Calculated properties

We ran SevenNet-0 (machine-learned potential) on K4H3F (I4/mmm) and found that its volume is 21.5 Å³ per atom.
When Mn₃Mg₂O₈ (P6₃mc) is calculated with r2SCAN+U, the volume is 10.2 Å³ per atom.
When Cu2Ni2O5 (Pna21) is calculated with r2SCAN+U, the volume is 9.9 Å³ per atom.
When Sn4S5 (I4/m) (+2.4% biaxial strain in the (110) plane) is calculated with PET-OMAD-S (machine-learned potential), the volume is 24.3 Å³ per atom.
When double perovskite ReInSr₂O₆ is calculated with r2SCAN, the volume is 13.2 Å³ per atom.
We ran r2SCAN on PuCuPO (P4/nmm) and found that its volume is 14.9 Å³ per atom.
We ran r2SCAN on TaNiAu (Imm2) and found that its volume is 15.0 Å³ per atom.
We ran MACE-MPA-0 (machine-learned potential) on Cu₂MgGeTe₄ (I4̄2m) (+3% (001) biaxial strain) and found that its volume is 30.0 Å³ per atom.
When Li2PdSe2 (Cmc21) is calculated with r2SCAN, the volume is 19.6 Å³ per atom.
We ran HSE06 on RuW₄MoTa₆ (Imm2) and found that its volume is 16.5 Å³ per atom.
When MgRb₂Cl₄ (I4/mmm) is calculated with r2SCAN+rVV10, the volume is 28.2 Å³ per atom.
We ran r2SCAN+SOC on In₄LaCa (F4̄3m) and found that its volume is 27.1 Å³ per atom.